r²SCAN gives monoclinic CoKRhSe₃ (#11) a volume of the unit cell of 276.2 Å³ and a number of formula units Z of 2.
r²SCAN predicts that monoclinic BiSc₇Se₁₂ (#12) has a volume of the unit cell (40 atoms) of 1015 Å³.
r²SCAN gives tetragonal NbScSn (#139) a volume of the unit cell (Z = 4) of 259.0 Å³ and a volume per atom of 21.58 Å³.
r2SCAN+rVV10 gives stibioclaudetite (AsO₃Sb) a volume of the unit cell (20 atoms) of 317.2 Å³ and a volume per atom of 15.86 Å³.
PET-OMAD-S+D3(BJ) (machine-learned potential) predicts that tetragonal BeTe₂Zn (#122) has a volume of the unit cell of 383.2 Å³, a number of formula units Z of 4 and a volume per atom of 23.95 Å³.
WC predicts that rhombohedral CuPd₂Sn₄ (#166) has a volume of the unit cell (hexagonal axes, 21 atoms) of 438.2 Å³.
LDA gives tetragonal HfS₆Sr₂Zr (#87) a volume of the unit cell of 446.9 Å³ and a number of atoms in the cell of 20.
HSE06 predicts that hexagonal Al₃Pd₂Sm (#191) has a volume of the unit cell (Z = 1) of 106.9 Å³ and a volume per atom of 17.82 Å³.